Compound, Symmetry, System, Method, Spread in the absorption edge across light polarizations [eV], Linear absorption coefficient at a wavelength of 589 nm [per μm], Theoretical maximum solar cell efficiency for a film 500 nm thick [%], ion-clamped dielectric constant within the independent-particle approximation (IPA)
ScVO3, Pnma, "gap: HSE06, wavelength: 589, thickness: 500", r2SCAN with independent particles and HSE06's gap, 0.09, 0.00, 8.0, 6.03